Simulation summary

Calculations on pyrargyrite Ag3SbS3 [R3c] with r2SCAN+rVV10 yield a C11 of 49.7 GPa, a C12 of 31.3 GPa, a C13 of 32.2 GPa, a C33 of 37.8 GPa, a C44 of 9.2 GPa and a C14 of -6.0 GPa. In the lab, it shows a C11 of 52.7 GPa (pyrargyrite, single crystal), a C12 of 26.3 GPa (pyrargyrite, single crystal), a C13 of 28 GPa (pyrargyrite, single crystal), a C33 of 35.6 GPa (pyrargyrite, single crystal) and a C44 of 11.6 GPa (pyrargyrite, single crystal).

Calculations on Fr3Cd2Cl7 [I4/mmm] with r2SCAN+rVV10 yield a hole effective mass in the ab plane of 1.3 m0.

With r2SCAN+U, we obtain for MnPtSnO₆ [P4₂nm] a mean onsite force constant of the manganese atoms of 399 N/m, a mean onsite force constant of the platinum atoms of 665 N/m, a mean onsite force constant of the tin atoms of 429 N/m and a mean onsite force constant of the oxygen atoms of 264 N/m.

With r2SCAN, we obtain for mullite-type Bi₂Ga₄O₉ a Bi 6s PDOS per atom integrated over occupied states of 1.7, a normalized first moment of the occupied Bi 6s projected density of states about the VBM of -7.85 eV, a Bi 6p PDOS per atom integrated over occupied states of 1.4, a normalized first moment of the occupied Bi 6p projected density of states about the VBM of -2.99 eV, a Ga 4s PDOS per atom integrated over occupied states of 0.5 and a normalized first moment of the occupied Ga 4s projected density of states about the VBM of -5.52 eV.

With LDA, we obtain for Ti₆Al₂O [Fm3̄m] a formation energy of -0.96 eV per atom.

Calculations on C₁₉H₁₆N₄O [Cc] with r2SCAN+rVV10 yield a volume per atom of 9.8 Å³/atom.

Calculations on Al₅P₄As [I4̄m2] with PBEsol yield a hole conductivity effective mass (directional harmonic mean) of 0.346 m0, a G_Hill of 44.39 GPa, a modulus of elasticity (Hill average) of 113.2 GPa, a single-crystal elastic constant C11 of 152.0 GPa and a single-crystal elastic constant C12 of 36.06 GPa.

Calculations on conduction electrons in LaCuMgSe₃ [P2₁/m] with HSE06+SOC yield a peak relaxation-time-normalized power factor at room temperature of 3.5 ×10¹⁰ W/(m K² s), a peak relaxation-time-normalized power factor at 600 K of 10 ×10¹⁰ W/(m K² s) and a peak relaxation-time-normalized power factor at 900 K of 19 ×10¹⁰ W/(m K² s).

Calculations on BaTeI [Immm] with TPSS yield a calculated bandgap of 1.06 eV.

Calculations on a two-dimensional (2D) nanosheet of NiTe (nickel(II) telluride) with HSE06+D3(BJ) yield an electron work function of 5.08 eV.

With r2SCAN, we obtain for Ta₄MnCo [I422] a L* value of 80, a color coordinate a* of 1, a CIELAB b* (+ yellow, − blue) of 4 and a chroma C* of 4.

With r2SCAN, we obtain for FePd₂Sb₂ [P6̄m2] a largest atomic magnetic moment of 2.64 μB, a magnetization of 0.00 T, an absolute spin polarisation at the Fermi level of 0.00 % and an energy of the lowest non-ferromagnetic order relative to the ferromagnetic state of -33 meV per magnetic atom.

Calculations on SiGeS₄ [P1] with PBEsol yield an effective mass of electrons of 0.98 m0.

Calculations on D022 hafnium trialuminide [I4/mmm] with PBEsol+SOC yield a resistivity ρ_a at room temperature of 9.8 uOhm cm and a resistivity ρ_c at room temperature of 11 uOhm cm.

With r2SCAN, we obtain for RuAl₃Co₂ [P3m1] a mean density of states in a window of roughly ±0.2 eV centred on E_F of 0.678 states/eV per atom, a spin polarisation near the Fermi level of -39.54 % and a maximum spin magnetic moment on a single atom of 2.112 μB.

Calculations on LaP5 [P21/m] with r2SCAN yield an average atomic basin volume of lanthanum from Bader analysis of 22.0 Å3 and an average atomic basin volume of phosphorus from Bader analysis of 22.2 Å3.

Calculations on TiCoAl [I4mm] with PBEsol yield a mean density of states in a window of roughly ±0.2 eV centred on E_F of 0.935 states/eV per atom, a mean Fermi velocity ⟨v_F⟩ of 2.283 10⁵ m/s, a G_Hill of 75.19 GPa, a modulus of elasticity (Hill average) of 194.2 GPa, a single-crystal elastic constant C11 of 259.8 GPa and a single-crystal elastic constant C12 of 87.12 GPa.

With PBE0, we obtain for NaTe [P6₃/mmc] (constrained to the NaSe lattice) a calculated E_g^dir of 1.569 eV.

With PBEsol, we obtain for In₄Sb₃P [Cm] (+2% strain along the [001] axis, no transverse cell relaxation) a lowest q = 0 optical phonon frequency ν_opt (minus sign if imaginary) of 28.17 cm-1.

With r2SCAN+rVV10, we obtain for C₈H₉N₃O [P1̄] an effective mass of electrons of 5.90 m0.

Calculations on La₂YAu [P4mm] with r2SCAN yield a La 5d partial density of states at the Fermi level per eV per La atom of 0.93, a La 4f partial density of states at the Fermi level per eV per La atom of 0.10, an Y 4d partial density of states at the Fermi level per eV per Y atom of 0.72 and an Au 5d partial density of states at the Fermi level per eV per Au atom of 0.078.

Calculations on C₁₇H₁₅BF₂N₂O₂ [P1̄] with r2SCAN+rVV10 yield a convex hull distance ΔE_hull of 236 meV per atom, an energy of cohesion of 5.18 eV per atom and a crystallographic density D_x of 1.50 g/cm^3.

With r2SCAN+rVV10, we obtain for MnSe₅ [P2/m] a formation energy of -0.24 eV per atom.

With r2SCAN, we obtain for triclinic bismuth niobate (evaluated at temperature T = 300 K) a frequency below which phonons contribute 50% of κ_L of 43 cm-1 and a frequency below which phonons contribute 90% of κ_L of 322 cm-1.

Calculations on C6F6 [P21/c] with HSE06+D3(BJ) (remark: doubtful: it includes the strain energy of another functional's geometry) yield a formation energy of -0.91 eV per atom.

With r2SCAN+U, we obtain for Cs₄KNiO₄ [P2₁/c] a modulus of rigidity of 8 GPa and a tensile modulus of 21 GPa.

With N12, we obtain for BaMgAgGa [R3m] ([0001] axis strained uniaxially by +2.4%) a mean density of states in a window of roughly ±0.2 eV centred on E_F of 0.721 states/eV per atom, a mean Fermi velocity ⟨v_F⟩ of 3.605 10⁵ m/s and a longitudinal stress in uniaxial tension (+) or compression (−) of 0.951 GPa.

Calculations on ZrCu2Ga [Fm-3m] with r2SCAN+SOC yield a calculated bandgap of 0.00 eV.

Calculations on RhBi [P4/nmm] with optB86b-vdW yield a crystallographic density D_x of 10.31 g/cm^3, an energy above the lowest-energy combination of other phases of 126 meV per atom and a density of states at the Fermi level of 0.36 per eV per atom. In the lab, RhBi (P63/mmc) shows a density of 12.65 g/cm³ (pycnometric).

With optB86b-vdW, we obtain for WPtRh [I4mm] a calculated bandgap of 0.00 eV.

With r2SCAN, we obtain for Li₄ZrTiO₆ [C2] a Zr 4d PDOS per atom integrated over occupied states of 1.8, a normalized first moment of the occupied Zr 4d projected density of states about the VBM of -2.88 eV, a Ti 3d PDOS per atom integrated over occupied states of 2.0, a normalized first moment of the occupied Ti 3d projected density of states about the VBM of -2.79 eV, an O 2p PDOS per atom integrated over occupied states of 5.1 and a normalized first moment of the occupied O 2p projected density of states about the VBM of -1.79 eV.

With r2SCAN, we obtain for Zn₃Ti₂N₄ [R3m] a crystallographic density D_x of 5.32 g/cm^3, an energy above the lowest-energy combination of other phases of 196 meV per atom, an energy of cohesion of 4.41 eV per atom and a density of states at the Fermi level of 0.09 per eV per atom.